Simulation summary

Ti2Pt2Cu2ZnAl (space group P-4m2) / r²SCAN / Fermi-level density of states: 0.68 per eV per atom
cubic SrAlF₆ (space group #225) / r²SCAN / Fermi-level density of states: 1.35 per eV per atom
Zr5Pb3Ge (space group P63/mcm) / r²SCAN / Fermi-level density of states: 0.56 per eV per atom
ScCoSn4 (space group I4/mcm) / r²SCAN / Fermi-level density of states: 0.41 per eV per atom
orthorhombic La₇Ru₃ (space group #62) / r²SCAN / Fermi-level density of states: 0.83 per eV per atom
rhombohedral Ni₂FePdO₆ (space group #146) / r²SCAN+U / Fermi-level density of states: 0.21 per eV per atom
tetragonal Mn₅Sn₇ (space group #107) / r²SCAN / Fermi-level density of states: 0.50 per eV per atom
hexagonal BaSnAsO (space group #186) / r²SCAN+rVV10 / Fermi-level density of states: 0.30 per eV per atom
monoclinic Ba₃Au₄Zn₇ (space group #12) / r²SCAN / Fermi-level density of states: 0.44 per eV per atom
orthorhombic Ti₅FeSn₃ (space group #57) / r²SCAN / Fermi-level density of states: 0.64 per eV per atom
tetragonal La₂Pd₄Al₃Sn (space group #115) / r²SCAN / Fermi-level density of states: 0.60 per eV per atom
CaLa2Pd4Ga2 (space group C2/m) / r²SCAN / Fermi-level density of states: 0.61 per eV per atom